DFT results

crystal & symmetry & functional & theoretical E$_{g}$ (direct) [eV] \\
\hline
Sc2GaAlN4 & P4/mmm & HLE16 & 1.154 \\